Simulation summary

| compound | space group | functional | result |
|---|---|---|---|
| hexagonal GaMo3C2 | P6_3/mmc, #194 | r²SCAN | cell volume (Z = 2) 148.4 Å³; volume per atom 12.37 Å³ |
| Sb4Se3Te3 | C2/m | MACE-MPA-0+D3(BJ) (machine-learned potential) | cell volume 578.8 Å³; number of formula units Z 2 |
| orthorhombic AlV4B5 | Amm2, #38 | PET-MAD-S 1.6 (machine-learned potential) | cell volume (Z = 2) 189.7 Å³ |
| CaZnIn5 | P4/mmm | r²SCAN | cell volume 174.6 Å³; number of formula units Z 1; volume per atom 24.94 Å³ |